LaxNd1−xAlO3 (x = 0.238) (No. 221), random-alloy phase
functional: r2SCAN meta-GGA
ΔE_mix: -2.5 meV atom⁻¹
symmetric Margules parameter W: -0.069 eV per shared site
ρ: 6.80 g/cc
deviation from Vegard's law, (V − V_Vegard)/V_Vegard: 0.4 %

Sn1−xSix (x = 0.067) (No. 227), random-alloy phase
functional: r2SCAN meta-GGA
ΔE_mix: 30.0 meV atom⁻¹
symmetric Margules parameter W: 0.481 eV per shared site
ρ: 5.48 g/cc
deviation from Vegard's law, (V − V_Vegard)/V_Vegard: -0.1 %

Co2Mn0.75Ta0.25Al (No. 225), random-alloy phase
functional: r2SCAN meta-GGA
ΔE_mix: -12.2 meV atom⁻¹
symmetric Margules parameter W: -0.260 eV per shared site
net magnetic spin moment μ_spin: 0.88 μB/atom
ρ: 8.14 g/cc
deviation from Vegard's law, (V − V_Vegard)/V_Vegard: 0.5 %

Pt2Al1.5In1.5 (No. 164), random-alloy phase
functional: r2SCAN meta-GGA
ΔE_mix: 51.9 meV atom⁻¹
symmetric Margules parameter W: 0.346 eV per shared site
ρ: 11.05 g/cc
deviation from Vegard's law, (V − V_Vegard)/V_Vegard: 1.0 %

CdSe1−xSx (x = 0.514) (No. 216), random-alloy phase
functional: r2SCAN+rVV10
ΔE_mix: 3.7 meV atom⁻¹
symmetric Margules parameter W: 0.029 eV per shared site
ρ: 5.22 g/cc
deviation from Vegard's law, (V − V_Vegard)/V_Vegard: -0.1 %

CaZn1.2Ni3.8 (No. 191), random-alloy phase
functional: r2SCAN meta-GGA
ΔE_mix: -50.0 meV atom⁻¹
symmetric Margules parameter W: -0.329 eV per shared site
net magnetic spin moment μ_spin: 0.16 μB/atom
ρ: 6.75 g/cc
deviation from Vegard's law, (V − V_Vegard)/V_Vegard: -1.4 %

Al3.5Ni0.5C3 (No. 166), random-alloy phase
functional: r2SCAN meta-GGA
ΔE_mix: 88.0 meV atom⁻¹
symmetric Margules parameter W: 1.407 eV per shared site
net magnetic spin moment μ_spin: 0.07 μB/atom
ρ: 3.34 g/cc
deviation from Vegard's law, (V − V_Vegard)/V_Vegard: 1.0 %